At the r²SCAN+rVV10 level, Hf2TiC2 (Fddd) shows a magnetic moment per formula unit of 0.00 μB.
At the r²SCAN+rVV10 level, rhombohedral Al₄CdSSb₄ (R3m) shows a magnetic moment per formula unit of 0.00 μB.
At the r2SCAN meta-GGA level, monoclinic Am₃O₆Rb₂ (C2/m) shows a magnetic moment per formula unit of 17.00 μB.
At the r²SCAN+rVV10 level, monoclinic FSb₂SeSr (C2/m) shows a magnetic moment per formula unit of 0.00 μB.
At the DFT (PBE) level, antiperovskite CGaMn₃ (Pm3̄m) (remark: other calculations of this phase find no net moment) shows a magnetic moment per formula unit of 4.04 μB.
At the DFT (PBEsol) level, tetragonal Cu₂S₄VZn (I4̄2m) (remark: doubtful: it relaxed to a cell whose proportions differ from the given one's by over 8%; another spin order may be lower) shows a magnetic moment per formula unit of 1.00 μB.
At the r²SCAN+rVV10 level, trigonal Al₂IrO₆ (P3̄1m) (remark: the magnetic order is undecided) shows a magnetic moment per formula unit of 0.00 μB.
According to r2SCAN meta-GGA, Ni2O3 (R-3c) has a magnetic moment per formula unit of 2.0 μB.
At the r2SCAN meta-GGA level, rhombohedral CeNpPSe (R3m) shows a magnetic moment per formula unit of 0.00 μB.
According to r2SCAN meta-GGA, trigonal CsF₆NaRu (P312) has a magnetic moment per formula unit of 2.00 μB.
According to r2SCAN meta-GGA, tetragonal EuGe₃Ir (I4mm) (remark: in its own antiferromagnetic order) has a magnetic moment per formula unit of 0.00 μB.
At the r²SCAN+rVV10 level, orthorhombic CoHfS₃ (Pnma) shows a magnetic moment per formula unit of 0.00 μB.
At the HSE06 hybrid DFT level, orthorhombic B₈OsPu₂Ru (Amm2) (remark: not the ground state) shows a magnetic moment per formula unit of 10.04 μB.
According to HSE06 hybrid DFT, SmBiO2Br2 (P4mm) (remark: other calculations of this phase find no net moment) has a magnetic moment per formula unit of 5.00 μB.
According to r²SCAN+U+rVV10, monoclinic Br₄Mn₃Pb₂Se₃ (C2/m) has a magnetic moment per formula unit of 0.00 μB.
According to r²SCAN+U, triclinic Cu₃Mo₂O₉ (P1̄) has a magnetic moment per formula unit of 0.00 μB.
At the r2SCAN meta-GGA level, monoclinic AsNiTa₂ (P2₁/m) shows a magnetic moment per formula unit of 0.00 μB.
At the HSE06 hybrid DFT level, monoclinic CuKLaO₆W (P2₁/m) shows a magnetic moment per formula unit of 0.00 μB.
According to r²SCAN+U, Na2VBr4 (Cmmm) (remark: the magnetic order is undecided) has a magnetic moment per formula unit of 3.00 μB.
At the r2SCAN meta-GGA level, hexagonal Co₃Rh (P6̄m2) shows a magnetic moment per formula unit of 6.18 μB.
According to r2SCAN meta-GGA, rhombohedral CaS₂Sr (R3̄m) has a magnetic moment per formula unit of 0.00 μB.
According to r2SCAN meta-GGA, Sr2RuZnO6 (I4/m) has a magnetic moment per formula unit of 2.0 μB.
At the r2SCAN meta-GGA level, trigonal Ge₂Ir₃ (P3̄m1) shows a magnetic moment per formula unit of 0.00 μB.
At the r2SCAN meta-GGA level, hexagonal Cu₃V (P6₃/mmc) (remark: not the ground state) shows a magnetic moment per formula unit of 2.56 μB.